Computed values

C₁₁H₁₄OS (space group P-1); r²SCAN+rVV10; elastic constant (C45): 0.1 GPa; elastic constant (C46): -0.6 GPa; elastic constant (C56): 1.1 GPa
C₆H₁₅BrN₂O₄ (space group P2₁); r²SCAN+rVV10; elastic constant (C11): 18.2 GPa; elastic constant (C12): 8.8 GPa; elastic constant (C13): 11.1 GPa; elastic constant (C22): 29.4 GPa; elastic constant (C23): 15.8 GPa; elastic constant (C33): 26.3 GPa
CaAgScSe3 (space group P21/m); r2SCAN meta-GGA; elastic constant (C44): 29.6 GPa; elastic constant (C55): 20.4 GPa; elastic constant (C66): 35.5 GPa; elastic constant (C15): -13.5 GPa; elastic constant (C25): 2.7 GPa; elastic constant (C35): 12.1 GPa
Zr₃Ti₃Au₂ (space group Pmm2); r2SCAN meta-GGA; elastic constant (C11): 250 GPa; elastic constant (C12): 72.1 GPa; elastic constant (C13): 69.7 GPa; elastic constant (C22): 234 GPa; elastic constant (C23): 81.6 GPa; elastic constant (C33): 230 GPa